DFT results

* PtNi in P213: EAM (force field) unit cell volume (8 atoms) 102.4 Å³, volume per atom 12.80 Å³
* LiZn2GaAl in F222: optPBE-vdW volume of the conventional unit cell (Z = 4) 364.8 Å³, volume per atom 18.24 Å³
* SrHfSn2O6 in F-43m: MACE-MPA-0 (machine-learned potential) unit cell volume (40 atoms) 558.6 Å³, volume per atom 13.96 Å³
* CeHf7O16 in P-42m: r2SCAN cell volume (24 atoms) 347.0 Å³
* ZrAgZnC2 in I-4m2: PBE unit cell volume 191.5 Å³, number of formula units Z 2
* iron(III) oxide in R-3c: MACE-MPA-0 (machine-learned potential) unit-cell volume (hexagonal axes) 327.3 Å³, number of atoms in the cell 30
* Ni3Sn-type lanthanum trialuminide: PBEsol cell volume (Z = 2) 173.4 Å³
* TaMo5 in Cmmm: PET-OMat-S (machine-learned potential) volume of the unit cell (Z = 2) 193.7 Å³
* CeBe3Ta4O12 in P-1: r2SCAN+U volume of the conventional unit cell 205.6 Å³, number of formula units Z 1
* Ta2Se in P4/nmm: vdW-DF3-opt2 unit-cell volume (Z = 2) 112.7 Å³, volume per atom 18.78 Å³
* gallium oxychloride in Pmmn: SCAN+rVV10 unit cell volume (6 atoms) 95.24 Å³, volume per atom 15.87 Å³
* SrMg2Mo3O12 in R-3c: r2SCAN+U cell volume V (hexagonal axes) 1813 Å³, number of formula units Z 6
* Mo3WSb6 in Cm: r2SCAN volume of the unit cell 425.6 Å³, number of atoms in the cell 20
* silver chloride in P63mc: PBEsol volume of the conventional unit cell (4 atoms) 101.7 Å³, volume per atom 25.43 Å³
* Cd4SnGeO8 in C2/m: HSE06 volume of the conventional unit cell (28 atoms) 372.8 Å³
* ScGaO3 in R3c: PBE unit cell volume (hexagonal axes, 30 atoms) 330.6 Å³
* calcite-type iron carbonate: rev-vdW-DF2 cell volume V (hexagonal axes) 288.0 Å³, number of atoms in the cell 30
* PbZn3Se4 in R3m: HISS+SOC unit cell volume (hexagonal axes, Z = 3) 623.3 Å³, volume per atom 25.97 Å³
* SrPdSn in Pnma: r2SCAN cell volume (12 atoms) 297.6 Å³
* Sr2GaSnN in P21/m: r2SCAN+rVV10 unit cell volume (10 atoms) 245.7 Å³
* Ge2SiCN4O2 in P1: PBEsol cell volume V (10 atoms) 110.4 Å³
* HgZnS2 in R3m: LDA unit cell volume (hexagonal axes) 505.0 Å³, number of atoms in the cell 24, volume per atom 21.04 Å³
* SrCAs2 in R-3m: r2SCAN conventional cell volume (hexagonal axes, 12 atoms) 408.7 Å³, volume per atom 34.06 Å³
* HfPdSi in Pnma: r2SCAN+rVV10 cell volume V (12 atoms) 190.7 Å³